DFT results

compound & space group & system & functional & remark & result \\
\hline
BaAl2Ge2 & I4/mmm & (101) surface, ending in half a plane of Ba over Al & r2SCAN & - & tensile surface stress averaged over directions 0.2 N/m \\
MnPaP2N6 & C2/c & - & r2SCAN & - & Neel temperature 63 K; Curie Weiss temperature -245 K; slowest magnon speed 4.0 km/s \\
KNpO2(CO3) & No. 194 & - & r2SCAN+U & - & mean Bader charge (K) 0.89 e; mean Bader charge (Np) 2.63 e; mean Bader charge (C) 2.36 e; mean Bader charge (O) -1.18 e \\
Ba3La2MoO9 & No. 164 & - & HSE06 & - & computed least direct gap 3.46 eV; computed band gap with spin-orbit coupling 3.34 eV \\
Mg2HfFeRh4 & P4/mmm & - & r2SCAN & - & mean Bader basin volume (Mg) 5.0 Å³; mean Bader basin volume (Hf) 12.7 Å³; mean Bader basin volume (Fe) 11.5 Å³; mean Bader basin volume (Rh) 21.1 Å³ \\
Ba2ZnB6O12 & No. 2 & - & r2SCAN & without LO-TO splitting & top optical phonon 1532 cm⁻¹ \\
Mo4Co3 & No. 191 & - & r2SCAN & - & mean Bader charge (Mo) 0.27 e; mean Bader charge (Co) -0.36 e \\
Zr3CTe & Cmcm & - & r2SCAN & - & states at the Fermi level 0.29 per eV per atom \\
Ba4AsP & No. 123 & - & r2SCAN+rVV10 & - & bulk modulus 30 GPa \\
GaN–amorphous Sn0.5Ti0.5O1.45N0.36 interface & - & - & r2SCAN with hybrid band edges & a learned potential made the glass & hole barrier 0.023 eV \\
Mn2PdNi6 & No. 12 & - & MS1 & - & density of states within about 0.2 eV of the Fermi level 0.637 states/eV per atom; spin polarisation near the Fermi level -55.57 %; largest spin moment on one atom 3.722 μB \\
AgCuCdGeSeS3 & No. 1 & - & HSE06 & - & energy of formation -0.5 eV per atom \\